Computed values

Ti6MoZn5 in Cmmm by r2SCAN meta-GGA => shear modulus 51.8 GPa, Young's modulus 138 GPa, Poisson ratio 0.33, density 6.40 g/cm³, hydrostatic bulk modulus 132 GPa, universal anisotropy index 3.8
SrZn2O3 in Immm by r2SCAN meta-GGA => shear modulus 60.6 GPa, Young's modulus 158 GPa, Poisson ratio 0.30, density 5.99 g/cm³, hydrostatic bulk modulus 132 GPa, universal anisotropy index 0.45
MgNiRh2C in P4/mmm by r2SCAN meta-GGA => shear modulus 97.2 GPa, Young's modulus 253 GPa, Poisson ratio 0.30, density 8.11 g/cm³, hydrostatic bulk modulus 209 GPa, universal anisotropy index 0.30
LaNb2Ga2 in I4/mmm by r2SCAN meta-GGA => shear modulus 35.7 GPa, Young's modulus 96.2 GPa, Poisson ratio 0.35, density 7.31 g/cm³, hydrostatic bulk modulus 103 GPa, universal anisotropy index 3.9
LiNbO3-type magnesium titanate in R3c by r2SCAN meta-GGA => shear modulus 90 GPa, Young's modulus 230 GPa
FeCoP2 in P2_1/c by r2SCAN meta-GGA => shear modulus 145 GPa, Young's modulus 356 GPa
Sc6AsN2S3 in C2/m by r2SCAN meta-GGA => shear modulus 83.6 GPa, Young's modulus 203 GPa, Poisson ratio 0.21, density 4.05 g/cm³, hydrostatic bulk modulus 117 GPa, universal anisotropy index 0.15
ScPS4 in P-1 by r2SCAN+rVV10 => shear modulus 14.8 GPa, Young's modulus 36.9 GPa, Poisson ratio 0.24, density 2.57 g/cm³, hydrostatic bulk modulus 20.6 GPa, universal anisotropy index 3.5